Compound & Symmetry & Theory & Result \\
\hline
RbY2CuS4 & Cmcm & DFT-r2SCAN & single-axis rms displacement u$_{rms}$ (Rb, 298 K) 0.117 angstrom; single-axis rms displacement u$_{rms}$ (Y, 298 K) 0.085 angstrom; single-axis rms displacement u$_{rms}$ (Cu, 298 K) 0.110 angstrom; single-axis rms displacement u$_{rms}$ (S, 298 K) 0.091 angstrom \\
scandium tantalum oxide (ScTaO$_4$) & P2$_1$/c & DFT-r2SCAN & single-axis rms displacement u$_{rms}$ (Sc, 298 K) 0.069 angstrom; single-axis rms displacement u$_{rms}$ (Ta, 298 K) 0.061 angstrom; single-axis rms displacement u$_{rms}$ (O, 298 K) 0.074 angstrom \\
La-Ni-Zn compound La$_2$Ni$_2$Zn & Immm & DFT-r2SCAN & single-axis rms displacement u$_{rms}$ (La, 298 K) 0.117 angstrom; single-axis rms displacement u$_{rms}$ (Ni, 298 K) 0.131 angstrom; single-axis rms displacement u$_{rms}$ (Zn, 298 K) 0.107 angstrom \\
magnesium nitride (Mg$_3$N$_2$) & Ia-3 & DFT-r2SCAN & single-axis rms displacement u$_{rms}$ (Mg, 298 K) 0.070 angstrom; single-axis rms displacement u$_{rms}$ (N, 298 K) 0.068 angstrom \\
iron titanium sulfide (FeTi$_3$S$_6$) & P-31c & DFT-r2SCAN & single-axis rms displacement u$_{rms}$ (Fe, 298 K) 0.148 angstrom; single-axis rms displacement u$_{rms}$ (Ti, 298 K) 0.090 angstrom; single-axis rms displacement u$_{rms}$ (S, 298 K) 0.084 angstrom \\